Simulation summary

crystal & space group & theory & unit-cell volume [Å³] & number of formula units Z & volume per atom [Å³] \\
\hline
magnesium lead sulfide (Mg₃PbS₄) & Pm3̄m & r²SCAN & 163.1 & 1 & 20.38 \\